First-principles data

## H10B2N2 (hydrazine bisborane) (No. 7)
r2SCAN+rVV10 results
me* (4° from [100]): 0.95 m_e
me* along b: 1.1 m_e
electron effective mass at 4° from the normal to the ab plane: 4.2 m_e

## AgAl7 (Cmmm)
vdW-DF results
remark: doubtful
DOS within ~0.2 eV of EF: 0.327 states/eV per atom

## strontium iron nitride Sr3FeN3 (No. 63)
r²SCAN results
maximum integrated spin magnetization within an atomic sphere: 2.18 μ_B

## cerium plutonium nitride Ce2PuN3 (No. 71)
r²SCAN results
heat of formation: -1.66 eV per atom

## GaGe2Bi (I-42d), (110) surface, 6.4 Å film
WC results
remark: doubtful
DOS within ~0.2 eV of EF: 0.340 states/eV per atom

## AgZn5 (Cmmm), -1.5% uniaxial strain along [010]
r²SCAN results
DOS within ~0.2 eV of EF: 0.285 states/eV per atom
ΔE vs. the undeformed cell: 1.156 meV/atom
uniaxial stress (tension positive): -1.382 GPa

## francium neptunium fluoride Fr4NpF10 (No. 87)
r²SCAN results
Np spin moment magnitude (with SOC): 0.90 μ_B
total spin magnetic moment with spin-orbit coupling: 0.94 μB per formula unit

## wurtzite GaN (P63mc), C on N's site next to Li on Ga's site
HSE results
remark: C_N–Li_Ga(+5) can rearrange into a lower defect; C_N–Li_Ga(+5) may not be converged; C_N–Li_Ga can rearrange into a lower defect; the host may rearrange around C_N(+3)
pairing energy for (C_N-Li_Ga)^{5+} formed from C_N^{3+} + Li_Ga^{+} + h⁺ (positive means attraction): 5.96 eV